Computed values

| crystal | space group | method | result |
|---|---|---|---|
| 3R-CuFeO2 | - | r2SCAN+U | unit cell volume (hexagonal axes, 12 atoms) 137.5 Å³; volume per atom 11.46 Å³ |
| SnGe3S2Te2 | #166 | r²SCAN | unit cell volume (hexagonal axes) 581.1 Å³; number of formula units Z 3 |
| SrPbF4 (strontium lead fluoride) | #123 | GGA-PBEsol | unit cell volume (6 atoms) 98.82 Å³ |
| Y2TcH6 | P-3m1 | GGA-PBEsol | unit cell volume (9 atoms) 86.58 Å³ |
| K3TlIn2I6 (potassium thallium indium iodide) | #8 | GGA-PBEsol | unit cell volume 1008 Å³; number of formula units Z 2 |
| Ta4NbC5 (tantalum niobium carbide) | #166 | PET-MAD-S 1.6 (machine-learned potential) | unit cell volume (hexagonal axes) 334.3 Å³; number of formula units Z 3 |
| O2-LiCoO2 | P63mc | MACE-MPA-0 (machine-learned potential) | unit cell volume 68.38 Å³; number of atoms in the cell 8 |
| Al4HfZrO10 | Amm2 | r²SCAN | unit cell volume (32 atoms) 353.7 Å³; volume per atom 11.05 Å³ |
| Ga6As5N | #157 | r²SCAN | unit cell volume (Z = 1) 245.0 Å³; volume per atom 20.41 Å³ |
| V-Mn-Co-Ni compound VMnCoNi | #47 | DFT-LDA | unit cell volume (Z = 1) 41.72 Å³ |
| BaTiPb2O6 | P4mm | HSE | unit cell volume 147.1 Å³; number of atoms in the cell 10; volume per atom 14.71 Å³ |
| Mn3SnTe4 | R-3m | r2SCAN+rVV10 | unit cell volume (hexagonal axes) 623.8 Å³; number of formula units Z 3 |
| beta-Sn3N4 | - | MACE-MPA-0+D3(BJ) (machine-learned potential) | unit cell volume (Z = 2) 235.0 Å³ |
| Zn4S3Se | #160 | GGA-PBEsol | unit cell volume (hexagonal axes) 479.3 Å³; number of formula units Z 3 |
| Ag2Se (silver selenide) | #63 | HSE | unit cell volume (12 atoms) 294.4 Å³ |
| Pd2AgSn | Pmmm | r²SCAN | unit cell volume (16 atoms) 269.8 Å³ |
| Sn3V3C4Ge2 | #25 | GGA-PBEsol | unit cell volume (12 atoms) 200.3 Å³ |
| Sb8Te5S7 | #6 | r2SCAN+rVV10 | unit cell volume 583.3 Å³; number of atoms in the cell 20 |
| Y2FeCrO6 (yttrium iron chromium oxide) | #14 | r2SCAN+rVV10 | unit cell volume 219.6 Å³; number of formula units Z 2 |
| Ba-La-In compound BaLa2In6 | #191 | r²SCAN | unit cell volume 268.1 Å³; number of atoms in the cell 9 |
| NiP2 (nickel phosphide) | #2 | r²SCAN | unit cell volume (6 atoms) 86.34 Å³; volume per atom 14.39 Å³ |
| Ca2Co7P4 | Pmn21 | GGA-PBE | unit cell volume 339.6 Å³; number of atoms in the cell 26 |
| YIr3B (yttrium iridium boride) | #221 | r2SCAN+rVV10 | unit cell volume 73.40 Å³; number of formula units Z 1 |
| Ba-Ag-Zn-Al compound Ba2AgZn3Al4 | #115 | r²SCAN | unit cell volume (10 atoms) 228.1 Å³ |
| YAl4N5 (yttrium aluminum nitride) | #166 | GGA-PBE | unit cell volume (hexagonal axes, 30 atoms) 289.8 Å³ |
| Pd-Au-Fe compound PdAu2Fe4 | #65 | EAM (force field) | unit cell volume (14 atoms) 189.2 Å³ |
| TiSn3S6Te2 | #156 | optB88-vdW | unit cell volume 301.1 Å³; number of atoms in the cell 12; volume per atom 25.09 Å³ |
| Zr3Sn | Pm-3m | r²SCAN | unit cell volume 89.12 Å³; number of atoms in the cell 4; volume per atom 22.28 Å³ |
| Sb2Si2O7 | Imm2 | HSE | unit cell volume 520.1 Å³; number of atoms in the cell 22 |
| Cd4Te3S | #221 | PET-OMat-S (machine-learned potential) | unit cell volume 216.2 Å³; number of formula units Z 1; volume per atom 27.03 Å³ |
| CoNbO4 (cobalt niobium oxide) | #12 | PET-MAD-S 1.6 (machine-learned potential) | unit cell volume (24 atoms) 281.7 Å³; volume per atom 11.74 Å³ |
| CeNiGa | P-62m | r²SCAN | unit cell volume 161.5 Å³; number of formula units Z 3 |